[PBEsol+DMFT at 600 K with a fixed double counting] magnesium nickel phosphide (MgNi2P) (space group No. 62): DMFT magnetic-ion character of the band-edge states (lesser of the two edge values, 0 if there is no gap or a broad band defines it) = 0.0 %, electronic heat capacity coefficient by DMFT = 4.4 mJ/(mol K²)
[PBEsol+DMFT at 600 K with a fixed double counting] nickel cobalt iron selenide (NiCoFe2Se8) (space group No. 3): DMFT magnetic-ion character of the band-edge states (lesser of the two edge values, 0 if there is no gap or a broad band defines it) = 0.0 %, electronic heat capacity coefficient by DMFT = 40 mJ/(mol K²)
[PBEsol+DMFT at 600 K] KTiO2 (space group R-3m), double counting: following, kelvin: 600: DMFT magnetic-ion character of the band-edge states (lesser of the two edge values, 0 if there is no gap or a broad band defines it) = 0.0 %, electronic heat capacity coefficient by DMFT = 17.6 mJ/(mol K²)
[PBEsol+DMFT at 600 K] BrNiS (space group No. 59): DMFT magnetic-ion character of the band-edge states (lesser of the two edge values, 0 if there is no gap or a broad band defines it) = 0.0 %, electronic heat capacity coefficient by DMFT = 5.1 mJ/(mol K²)
[PBEsol+DMFT at 600 K] sodium titanium oxide (NaTi2O4) (space group No. 227), double counting: following, kelvin: 600: DMFT magnetic-ion character of the band-edge states (lesser of the two edge values, 0 if there is no gap or a broad band defines it) = 0.0 %, electronic heat capacity coefficient by DMFT = 13.3 mJ/(mol K²)
[PBEsol+DMFT at 600 K with a fixed double counting] titanium cobalt hydride (TiCoH) (space group No. 51), double counting: fixed, kelvin: 600: DMFT magnetic-ion character of the band-edge states (lesser of the two edge values, 0 if there is no gap or a broad band defines it) = 0.0 %, electronic heat capacity coefficient by DMFT = 10.8 mJ/(mol K²)
[PBEsol+DMFT at 600 K] Cu6CdO8 (space group Fm-3m), double counting: following, kelvin: 600: DMFT magnetic-ion character of the band-edge states (lesser of the two edge values, 0 if there is no gap or a broad band defines it) = 0.0 %, electronic heat capacity coefficient by DMFT = 42 mJ/(mol K²)
[PBEsol+DMFT at 600 K] calcium copper iridium oxide (CaCu3Ir4O12) (space group No. 204), double counting: following, kelvin: 600: DMFT magnetic-ion character of the band-edge states (lesser of the two edge values, 0 if there is no gap or a broad band defines it) = 0.0 %, electronic heat capacity coefficient by DMFT = 46 mJ/(mol K²)
[PBEsol+DMFT at 600 K] Sr3Rh2O7 (space group I4/mmm), double counting: following, kelvin: 600: DMFT magnetic-ion character of the band-edge states (lesser of the two edge values, 0 if there is no gap or a broad band defines it) = 0.0 %, electronic heat capacity coefficient by DMFT = 41 mJ/(mol K²)